formula; space group; theory; ΔE_f [eV atom⁻¹]
double perovskite LiBa2ReO6; Fm-3m, cubic; r²SCAN+rVV10; -2.65
Ag2ZnSiS2TeSe; Cm, monoclinic; r²SCAN-L; -0.40
MgPd2Al3; P6/mmm, hexagonal; r²SCAN; -0.63
V5Mo4Rh; P4/mmm, tetragonal; r²SCAN; -0.18
LiMoSe2; P-1, triclinic; HSE06+D3; -0.92
SrB2HfO6; R-3c, rhombohedral; GGA-PBEsol; -3.01
BeAlMoO4; Pnma, orthorhombic; r²SCAN+U; -2.80
ZnGa2As2; P3, trigonal; r²SCAN+rVV10; -0.30
NaMg4PAs2; P4/mmm, tetragonal; r²SCAN; -0.70
DyAl3C3; Pbca; r²SCAN+rVV10; -0.46
Ca2Sb2Te2S3; P-3m1, trigonal; HSE06+D3; -1.17
C15H17NO3; P21, monoclinic; r²SCAN+rVV10; -0.13
Mg2CrV3O11; P-1; r²SCAN+U; -2.57
Nb4CrCuB4; P4/m, tetragonal; GGA-PBEsol; -0.63
GdErCl6; C2, monoclinic; r²SCAN+rVV10; -2.65
Y3ScCu4; P4/mmm, tetragonal; GGA-PBEsol; -0.23